DFT results

r2SCAN run on CeLaSi in #139 finished: magnetisation = 0.19 T, spin polarisation at Fermi level = 24 %
r2SCAN+rVV10 run on C22H22CuN8O4 in #2 finished: magnetisation = 0.021 T
r2SCAN+U run on CrTi5(PO4)6 in P1 finished: magnetisation = 0.053 T
r2SCAN run on NbFeNi2 in I4/mmm finished: magnetisation = 0.52 T, spin polarisation at Fermi level = -45 %